We ran r2SCAN on the 57Fe Mössbauer spectrum of LiNbFeSi in F-43m and found that its Fe Mössbauer isomer shift with respect to α-iron is -0.08 mm/s and its quadrupole splitting (QS) at the Fe site is 0.00 mm/s.